Computed values

Au4 K1 P2 Rb1 (I$\bar{4}$, No. 82) / rMS-RPBEl (remark: doubtful: it relaxed to a cell whose proportions differ from the given one's by over 8%) / mean electron effective mass: 0.23 electron masses
Bi2 Cl1 Gd1 O4 (P4/mmm, No. 123) / r²SCAN / mean electron effective mass: 0.30 electron masses
As1 Hg1 Na1 (Fddd, No. 70) / r²SCAN+rVV10 / mean electron effective mass: 0.37 electron masses
Br2 I4 Rb2 Ti1 (C2/m, No. 12) / r²SCAN+rVV10 / mean electron effective mass: 2.90 electron masses
S2 Se2 Tl3 V1 (Fmm2, No. 42) / r²SCAN+rVV10 / mean electron effective mass: 1.90 electron masses
Cl1 H1 O1 Rb2 (P2$_{1}$/m, No. 11) / GGA-PBEsol / mean electron effective mass: 0.42 electron masses
Ca2GaNbO6 (C2/m) / r²SCAN / mean electron effective mass: 1.40 electron masses
Ag3 Al2 In1 Se6 (I2$_{1}$2$_{1}$2$_{1}$, No. 24) / GGA-PBEsol / mean electron effective mass: 0.09 electron masses
As2 Ba1 Ca1 (P$\bar{6}$2m, No. 189) / r²SCAN+rVV10 / mean electron effective mass: 0.29 electron masses
C1 K2 N4 O5 (P2$_{1}$/c, No. 14) / r²SCAN / mean electron effective mass: 5.80 electron masses
Ca2 Cl8 Pb1 Sr1 (P2/m, No. 10) / r²SCAN+rVV10 / mean electron effective mass: 1.30 electron masses
Am1 Ba2 S6 (P4$_{2}$/nmc, No. 137) / r²SCAN+rVV10 / mean electron effective mass: 4.60 electron masses
SrCrF5 (C2/c) / r²SCAN+U / mean electron effective mass: 2.10 electron masses
α-B2O3 (P3121), +1.5% uniaxial strain along [0001] / r²SCAN / mean electron effective mass: 1.57 electron masses
K2In2Si3GeO12 (P1) / HSE06 / mean electron effective mass: 0.42 electron masses
Li1 Rh1 Sn1 Ti1 (F$\bar{4}$3m, No. 216), lattice fixed to that of LiZrRhSn / GGA-PBEsol / mean electron effective mass: 0.95 electron masses
Al2 Cu1 I1 Se3 (Cm, No. 8) / v2-sregTM / mean electron effective mass: 0.20 electron masses
Br6 K1 Mg1 Y1 (P$\bar{3}$1c, No. 163) / r²SCAN+rVV10 / mean electron effective mass: 2.90 electron masses
Hf3 O8 Zr1 (P$\bar{4}$m2, No. 115), (001)-plane biaxial strain: -2% / vdW-DF-C09 / mean electron effective mass: 1.08 electron masses
Ga3AlTeSe3 (P3m1), at 2 GPa / rev-vdW-DF2 / mean electron effective mass: 0.38 electron masses
Ag1 Al2 Li1 Se4 (I$\bar{4}$, No. 82) / r²SCAN / mean electron effective mass: 0.22 electron masses
β-cristobalite SiO$_{2}$ (I$\bar{4}$2d, No. 122), (100)-plane biaxial strain: +2.4% / GGA-PBEsol / mean electron effective mass: 0.55 electron masses [observed: SiO2 (amorphous): electron mass = 0.5 m_e (film, tunnelling effective mass, thermally grown thin oxide, Fowler-Nordheim tunnelling)]
N2 Si1 Zn1 (R$\bar{3}$m, No. 166), +1.6% uniaxial deformation along [0001] / GGA-PBEsol / mean electron effective mass: 0.43 electron masses
Al2 As1 B1 P2 (P3m1, No. 156) / WC / mean electron effective mass: 0.34 electron masses